{"compound": "cubic BAs", "space_group": "F-43m, cubic", "system": "+3.38% shear strain between [110] and [001]", "method": "DFT-r2SCAN", "E(ε) − E(0) [meV atom⁻¹]": 7.694, "shear stress [GPa]": 5.317}
{"compound": "MgCrVO4", "space_group": "Imma, orthorhombic", "method": "r²SCAN+U", "main component Vzz of the EFG tensor at Mg [×10²¹ V/m²]": -0.179, "Mg quadrupolar asymmetry parameter ηQ": 0.20, "Mg quadrupolar coupling constant CQ (absolute value) [MHz]": 0.860, "highest ν_NQR(Mg) [MHz]": 0.256, "main component Vzz of the EFG tensor at Cr [×10²¹ V/m²]": -1.14, "Cr quadrupolar asymmetry parameter ηQ": 0.68}
{"compound": "Bi3GaSe6", "space_group": "Pnma, orthorhombic", "method": "r²SCAN+rVV10", "calculated density [g cm⁻³]": 6.87, "ΔE vs. competing phases [meV atom⁻¹]": 22, "cohesive energy [eV per atom]": 3.17}
{"compound": "BaSrCa2Sb2O", "space_group": "I4mm, tetragonal", "method": "SevenNet-l3i5 (machine-learned potential)", "frequency of the lowest Γ-point optical mode (negative values denote imaginary frequencies) [cm⁻¹]": 53.61}
{"compound": "non-crystalline Ge2As3Se5", "system": "electrons trapped by the film itself, mean over sites", "method": "DFT-HSE06", "remark": "this method missed its lab check; a learned potential made the glass", "acceptor ionization energy (-1/0) [eV]": 1.27, "(-1/0) thermodynamic transition level below the conduction band edge [eV]": 0.43, "(-2/-1) thermodynamic transition level above the valence band edge [eV]": 1.15, "(-2/-1) thermodynamic transition level below the conduction band edge [eV]": 0.55, "(-2/0) thermodynamic transition level above the valence band edge [eV]": 1.21, "(-2/0) thermodynamic transition level below the conduction band edge [eV]": 0.49}
{"compound": "Zr3Co2AuAl3", "space_group": "P-62m, hexagonal", "method": "DFT-r2SCAN", "maximum ρλ over the transport axes [×10⁻¹⁶ Ω m²]": 414}
{"compound": "Ti6Ge5", "space_group": "Ibam, orthorhombic", "method": "r²SCAN with the coupling to phonons", "r2SCAN Sommerfeld coefficient [mJ/(mol K²)]": 47.56}
{"compound": "MnCo2Ni9", "space_group": "I4/mmm", "system": "I4/mmm order with 67% unlike pairs", "method": "DFT-r2SCAN", "enthalpy of formation [eV per atom]": -0.07}